{"compound": "Cs2K2RuO4", "space_group": "C2/m", "method": "r²SCAN", "volume of the conventional unit cell [Å³]": 387.5, "number of atoms in the cell": 18, "volume per atom [Å³]": 21.53}
{"compound": "MnNb15C16", "space_group": "Im-3m, #229", "method": "PBEsol", "volume of the conventional unit cell [Å³]": 697.0, "number of atoms in the cell": 64}
{"compound": "AlZnV3TiC2", "space_group": "Cm, #8", "method": "r²SCAN", "volume of the conventional unit cell (Z = 4) [Å³]": 391.6}
{"compound": "AsSeF", "space_group": "P21/m, #11", "method": "r2SCAN+D3(BJ)", "volume of the conventional unit cell [Å³]": 129.3, "number of formula units Z": 2}
{"compound": "BeOsCo", "space_group": "Imma, #74", "method": "r²SCAN", "volume of the conventional unit cell [Å³]": 123.5, "number of atoms in the cell": 12}
{"compound": "ordered Ga0.75Al0.25As0.75Sb0.25", "space_group": "P3m1, #156", "method": "PBEsol", "volume of the conventional unit cell [Å³]": 194.3, "number of atoms in the cell": 8}
{"compound": "Ga2NiIr2CrTi2", "space_group": "P-4m2, #115", "method": "BEEF-vdW", "volume of the conventional unit cell (8 atoms) [Å³]": 112.3, "volume per atom [Å³]": 14.03}
{"compound": "Li3PSe4", "space_group": "I-42m, #121", "method": "optPBE-vdW", "volume of the conventional unit cell [Å³]": 375.9, "number of formula units Z": 2, "volume per atom [Å³]": 23.49}
{"compound": "Zn2SnPbTe4", "space_group": "C2/m, #12", "method": "r²SCAN", "volume of the conventional unit cell (Z = 2) [Å³]": 450.7}
{"compound": "HfMn10Si2", "space_group": "Cmcm", "method": "r²SCAN", "volume of the conventional unit cell (52 atoms) [Å³]": 719.2}
{"compound": "InAl2PtSr3Sb2", "space_group": "Amm2, #38", "method": "r²SCAN", "volume of the conventional unit cell (18 atoms) [Å³]": 486.2, "volume per atom [Å³]": 27.01}
{"compound": "K2Sb4S7", "space_group": "C2/c", "method": "r2SCAN+rVV10", "volume of the conventional unit cell (Z = 4) [Å³]": 1399}
{"compound": "Mg6TeS5", "space_group": "Cm", "method": "PET-OMAD-S+D3(BJ) (machine-learned potential)", "volume of the conventional unit cell (24 atoms) [Å³]": 557.5}
{"compound": "GaInNSb", "space_group": "R3m, #160", "method": "PBEsol", "volume of the conventional unit cell (hexagonal axes) [Å³]": 257.4, "number of formula units Z": 3}
{"compound": "CrLaF6", "space_group": "Fm-3m, #225", "method": "r²SCAN", "volume of the conventional unit cell [Å³]": 608.0, "number of atoms in the cell": 32, "volume per atom [Å³]": 19.00}
{"compound": "InAlGa2AsSb3", "space_group": "Cm, #8", "method": "PBEsol", "volume of the conventional unit cell [Å³]": 457.0, "number of formula units Z": 2}
{"compound": "PdSiSe", "space_group": "P213, #198", "method": "r2SCAN+rVV10", "volume of the conventional unit cell [Å³]": 211.8, "number of formula units Z": 4, "volume per atom [Å³]": 17.65}
{"compound": "HfZrNi4", "space_group": "P-3m1", "method": "r²SCAN", "volume of the conventional unit cell [Å³]": 163.3, "number of atoms in the cell": 12}
{"compound": "Ag3Cu3Ga2", "space_group": "Pmmm", "method": "BEEF-vdW", "volume of the conventional unit cell [Å³]": 125.3, "number of atoms in the cell": 8}
{"compound": "Sn5Ni5Zr2Sc3", "space_group": "Imm2, #44", "method": "r²SCAN", "volume of the conventional unit cell [Å³]": 575.4, "number of formula units Z": 2}
{"compound": "ZnSr4", "space_group": "I4/m, #87", "method": "r²SCAN", "volume of the conventional unit cell (Z = 2) [Å³]": 446.7}
{"compound": "ScBaO2I", "space_group": "Cmcm, #63", "method": "PBEsol", "volume of the conventional unit cell (Z = 4) [Å³]": 469.1, "volume per atom [Å³]": 23.45}
{"compound": "NiNb5", "space_group": "Cmmm, #65", "method": "PBEsol", "volume of the conventional unit cell [Å³]": 196.2, "number of atoms in the cell": 12}
{"compound": "Al3WCo2", "space_group": "P-4m2, #115", "method": "SCAN+rVV10", "volume of the conventional unit cell [Å³]": 87.88, "number of atoms in the cell": 6}